Calculated properties

potassium strontium plutonium fluoride (KSrPuF6) [P-31c, trigonal], K(2p) photoemission peak, reference: potassium, in space group 229 by r2SCAN → binding energy below the valence band edge 294.52 eV, core-level shift -0.08 eV, initial-state core-level shift -2.28 eV, core-level shift due to final-state effects 2.21 eV
copper vanadium selenide [P-43m, cubic], Cu(2p3/2) photoemission peak by HSE06 → binding energy below the valence band edge 929.93 eV
hafnium titanium oxide (Hf3TiO8) [I-42m, tetragonal], O(1s) photoemission peak by HSE06 → binding energy below the valence band edge 526.50 eV
barium zinc fluoride [Cmc2_1, orthorhombic], Zn(2p3/2) photoemission peak by HSE06 → binding energy below the valence band edge 1015.62 eV